Simulation summary

With DFT-PBE, we obtain for the barium nickel silicide BaNi₂Si₂ [I4/mmm] a net magnetic moment per formula unit of 0.00 μB.